RuPO4 in Cmcm, #63 by r2SCAN → cell volume V 262.6 Å³, number of atoms in the cell 24
LaYBi in I4/mmm, #139 by PBEsol → cell volume V (12 atoms) 356.1 Å³, volume per atom 29.68 Å³
Fe3Co3Ga2 in Pmmm by r2SCAN → cell volume V (Z = 1) 93.92 Å³, volume per atom 11.74 Å³
LaPdGeN in P4/nmm, #129 by PBEsol → cell volume V (8 atoms) 137.1 Å³
Ca2La4Sn2CN in I4/mmm by PBEsol → cell volume V (Z = 2) 512.3 Å³, volume per atom 25.61 Å³
GeSi4C in P3m1, #156 by PET-MAD-S 1.6 (machine-learned potential) → cell volume V (6 atoms) 104.3 Å³
CaTiAs2O8 in C2/m, #12 by HSE06 → cell volume V (Z = 2) 320.0 Å³, volume per atom 13.33 Å³
AlBN2 in Pm, #6 by r2SCAN+rVV10 → cell volume V 37.62 Å³, number of atoms in the cell 4
Zr8C4N3 in C2/m, #12 by r2SCAN → cell volume V (30 atoms) 404.4 Å³
Mn5Fe5B4Si2 in Cm, #8 by PBEsol → cell volume V (32 atoms) 305.0 Å³, volume per atom 9.531 Å³
La3Mg2Si4B6 in Amm2, #38 by r2SCAN → cell volume V (30 atoms) 482.4 Å³
HgGeSe in C2/m, #12 by PBEsol → cell volume V 310.4 Å³, number of formula units Z 4